Ag3Au8In2 in No. 65 by r2SCAN -> mean imaginary part of the interband dielectric function from 800 to 2500 nm 42
Pd8AlSb2 in No. 71 by r2SCAN -> mean imaginary part of the interband dielectric function from 800 to 2500 nm 39
LaCuAl2Si in No. 107 by r2SCAN -> mean imaginary part of the interband dielectric function from 800 to 2500 nm 42
Y3IrAl3Ge2 in No. 189 by r2SCAN -> mean imaginary part of the interband dielectric function from 800 to 2500 nm 10
Zr2PdGe2 in No. 127 by r2SCAN -> mean imaginary part of the interband dielectric function from 800 to 2500 nm 32
Ca2Mg6Sn3 in No. 189 by r2SCAN -> mean imaginary part of the interband dielectric function from 800 to 2500 nm 20
Ba5InI4 in No. 87 by r2SCAN+rVV10 -> mean imaginary part of the interband dielectric function from 800 to 2500 nm 13
LaNiCN in No. 129 by r2SCAN -> mean imaginary part of the interband dielectric function from 800 to 2500 nm 18
SnTa3Te6 in No. 193 by r2SCAN+rVV10 -> mean imaginary part of the interband dielectric function from 800 to 2500 nm 3.9
MgRuB2 in No. 62 by r2SCAN -> mean imaginary part of the interband dielectric function from 800 to 2500 nm 43
Hf3AlO in No. 63 by r2SCAN -> mean imaginary part of the interband dielectric function from 800 to 2500 nm 30
BaAu3Ga in No. 107 by r2SCAN -> mean imaginary part of the interband dielectric function from 800 to 2500 nm 40
Ta3C2 in No. 164 by r2SCAN -> mean imaginary part of the interband dielectric function from 800 to 2500 nm 34
Ta2PdAl3 in P63/mmc by r2SCAN -> mean imaginary part of the interband dielectric function from 800 to 2500 nm 40
Ti6C3ON2 in No. 12 by r2SCAN -> mean imaginary part of the interband dielectric function from 800 to 2500 nm 26
Hf4AuZn in No. 123 by r2SCAN -> mean imaginary part of the interband dielectric function from 800 to 2500 nm 30
Ca2NiAl4Si2 in No. 139 by r2SCAN -> mean imaginary part of the interband dielectric function from 800 to 2500 nm 13
NdRh2P2 in No. 129 by r2SCAN -> mean imaginary part of the interband dielectric function from 800 to 2500 nm 26
RhPt2Zn in No. 123 by r2SCAN -> mean imaginary part of the interband dielectric function from 800 to 2500 nm 60
BaZrZnAs3 in No. 11 by r2SCAN+rVV10 -> mean imaginary part of the interband dielectric function from 800 to 2500 nm 16
Ti3ZnIn2 in P4/mmm by r2SCAN -> mean imaginary part of the interband dielectric function from 800 to 2500 nm 28
TiTaCrRh in No. 99 by r2SCAN -> mean imaginary part of the interband dielectric function from 800 to 2500 nm 56
HfRhPt2 in No. 123 by r2SCAN -> mean imaginary part of the interband dielectric function from 800 to 2500 nm 22
Ca2ZrIr4Ge3 in No. 115 by r2SCAN -> mean imaginary part of the interband dielectric function from 800 to 2500 nm 22